Simulation summary

## MgZnSeS in No. 156, at a temperature of 300 K
DFT-r2SCAN results
frequency below which phonons contribute 50% of κ_L: 52 cm^-1
frequency below which phonons contribute 90% of κ_L: 95 cm^-1

## K2RaPtO4 in No. 119
DFT-r2SCAN results
formation energy from the elements: -1.59 eV/atom

## Mg2Ni21P6 in No. 225
DFT-r2SCAN results
Ni 3d orbital occupancy per atom: 8.9
band center ε_3d − E_F of occupied Ni states: -2.04 eV
P 3p orbital occupancy per atom: 3.8
band center ε_3p − E_F of occupied P states: -6.08 eV

## MnSeO3 in No. 14
DFT-HSE06 results
ε_∞: 3.18
RI: 1.78
linear birefringence: 0.058
sub-bandgap reflectance: 0.079
electronic polarizability: 7.53 Å³ per formula unit